We ran PBEsol on NbVC (P3m1) and found that its unit-cell volume (3 atoms) is 36.75 Å³ and its volume per atom is 12.25 Å³.
We ran PBE+U on Gd6Ir6As17 (I-43m, No. 217) and found that its unit cell volume is 1219 Å³, its number of formula units Z is 2 and its volume per atom is 21.01 Å³.
We ran r²SCAN on Cr4GeS8 (F-43m, No. 216) and found that its cell volume V (52 atoms) is 960.4 Å³.
We ran r2SCAN+rVV10 on C12H17N3O2 (P-1) and found that its unit cell volume is 600.4 Å³ and its number of atoms in the cell is 68.
We ran r2SCAN+D3(BJ) on Ti3Nb3GeSi2 (P-62m, No. 189) and found that its unit cell volume (9 atoms) is 142.1 Å³.
When copper monotelluride (CuTe) (F-43m, No. 216) is calculated with PET-MAD-S 1.6 (machine-learned potential), the conventional cell volume (8 atoms) is 199.4 Å³ and the volume per atom is 24.92 Å³.
When iron distannide (FeSn2) (Fm-3m, No. 225) is calculated with r²SCAN, the conventional cell volume (Z = 4) is 261.4 Å³.
We ran WC on CaCuSi3 (I4mm, No. 107) and found that its unit cell volume (10 atoms) is 167.5 Å³.
When Hf5NiSn3 (P63/mcm, No. 193) is calculated with PBEsol, the unit-cell volume (Z = 2) is 356.9 Å³.
When rock-salt InSe (Fm-3m) is calculated with PBE, the unit cell volume (Z = 4) is 207.8 Å³ and the volume per atom is 25.98 Å³.
When CsZnInP2 (C2/m) is calculated with PET-OMat-S (machine-learned potential), the unit cell volume (Z = 4) is 583.2 Å³.
When Cu2NiO3 (Pmmn) is calculated with r2SCAN+U, the volume of the conventional unit cell (Z = 2) is 117.5 Å³.
We ran HISS on AuCu2GaTe4 (Amm2, No. 38) and found that its cell volume V is 433.3 Å³ and its number of atoms in the cell is 16.
When double perovskite Sr2LuBiO6 is calculated with r²SCAN, the cell volume (Z = 2) is 290.2 Å³.
We ran rigid-ion Morse (force field) on ilmenite-type manganese metastannate and found that its unit cell volume (hexagonal axes, 30 atoms) is 364.8 Å³ and its volume per atom is 12.16 Å³.
We ran rev-vdW-DF2 on Ge3BiGaTe6 (R3m) and found that its unit cell volume (hexagonal axes) is 951.5 Å³ and its number of formula units Z is 3.
When Li4MgZnSiGeO8 (Pm, No. 6) is calculated with PBEsol, the cell volume V is 167.1 Å³ and the number of formula units Z is 1.
We ran r2SCAN+D4 on sulfur tetrachloride (SCl4) (P-1, No. 2) and found that its conventional cell volume is 290.7 Å³, its number of formula units Z is 2 and its volume per atom is 29.07 Å³.
We ran r²SCAN on NaW2O6 (Cmcm, No. 63) and found that its cell volume is 450.7 Å³, its number of formula units Z is 4 and its volume per atom is 12.52 Å³.
We ran PBEsol on Y2VAsO8 (I-4m2, No. 119) and found that its cell volume (24 atoms) is 315.0 Å³ and its volume per atom is 13.13 Å³.
We ran r2SCAN+rVV10 on zirconium monoarsenide (ZrAs) (P63/mmc, No. 194) and found that its unit cell volume is 83.04 Å³ and its number of atoms in the cell is 4.
We ran r²SCAN on RaPt2O4 (I41/a, No. 88) and found that its conventional cell volume (28 atoms) is 437.9 Å³.
We ran SevenNet-0 (machine-learned potential) on MgCoNi2N (P4/mmm, No. 123) and found that its cell volume V is 54.96 Å³, its number of formula units Z is 1 and its volume per atom is 10.99 Å³.
When NaCl-type magnesium selenide is calculated with SevenNet-0 (machine-learned potential), the volume of the conventional unit cell (8 atoms) is 167.5 Å³.
When Ga4TeSe3 (Cm, No. 8) is calculated with r2SCAN+D3(BJ), the unit cell volume (32 atoms) is 836.9 Å³.
We ran GFN1-xTB (tight binding) on boron nitride (BN) (Fmm2, No. 42) and found that its cell volume is 74.28 Å³ and its number of formula units Z is 4.
When K2AlAsS (Pbam) is calculated with HSE06+D3, the unit-cell volume (20 atoms) is 532.8 Å³.
When CsCdHgGaSe4 (C2) is calculated with LDA, the cell volume V is 464.8 Å³ and the number of formula units Z is 2.
When alpha-niobium dioxide is calculated with MACE-MPA-0 (machine-learned potential), the volume of the conventional unit cell (Z = 32) is 1175 Å³.
We ran r²SCAN on La2OS2 (Pnma) and found that its volume of the conventional unit cell (20 atoms) is 466.8 Å³.
When thorium oxysulfide (ThOS) (P4/nmm, No. 129) is calculated with vdW-DF2, the conventional cell volume is 115.1 Å³ and the number of atoms in the cell is 6.
We ran r2SCAN+rVV10 on BiSiTe3 (P-31m, No. 162) and found that its unit cell volume (10 atoms) is 336.7 Å³.